First-principles data

compound  symmetry  case  theory  electronic specific-heat coefficient γ [mJ/(mol K²)]  expt.
HfRuC  P-62m  -  PBEsol+DMFT  3.621  -
IrPd2AgO6  R3  fixed IrNi2AgO6 cell  PBEsol+DMFT  16.97  -
(100) Ti5In2Bi surface  I4/mmm  4.2 Å thick film  PBEsol+DMFT  28.840  -
Rh3PtCu3  R3m  -  PBEsol+DMFT  27.944  -
WPt2Ni  P4/mmm  -  PBEsol+DMFT  18.548  -
(100) IrCo2 surface  C2/m  8.9 Å thick film  PBEsol+DMFT  54.24  -
CaF2-type cobalt disilicide (CoSi2)  -  -3% uniaxial strain parallel to [111]  PBEsol+DMFT  2.583  unstrained CoSi2 (Fm-3m): Sommerfeld coefficient 3.69 mJ/(mol K²) (low-temperature specific heat)
CrB-type YCo  -  -  PBEsol+DMFT  17.046  -
Cr2Fe  P-3m1  -  PBEsol+DMFT  42.57  -
CdCu4S5  I-4  -  PBEsol+DMFT  17.84  -
Zr4NbC3N2  R-3m  -  PBEsol+DMFT  5.78  -
Hf2Ru  P-3m1  -  PBEsol+DMFT  9.813  -
nickel monoboride (NiB)  I4_1/amd  (110) facet, 6.2 Å thick film  PBEsol+DMFT  2.290  -
Ca2VO4  I4/mmm  -  PBEsol+DMFT  29.050  -
(100) DyNi2Ge2 surface  I4/mmm  4.0 Å thick film  PBEsol+DMFT  10.665  -
Zr2Nb2VN5  P3m1  -  PBEsol+DMFT  10.98  -
MgVSi  P4/nmm  at 4 GPa  PBEsol+DMFT  4.083  -
Cr3N  P6_322  -  PBEsol+DMFT  12.584  -
CoCuAl2  P4/mmm  -  PBEsol+DMFT  7.364  -
MoVPt2S8  P2  -  PBEsol+DMFT  22.37  -
CoPt4Ni  P4/mmm  -  PBEsol+DMFT  76.26  -
D022 VAl3  I4/mmm  +1% biaxial strain in the (110) plane  PBEsol+DMFT  3.144  -
Co4Pd4PtRu4  I4/m  -  PBEsol+DMFT  120.28  -
SrRh2Zn2  I4/mmm  -  PBEsol+DMFT  5.295  -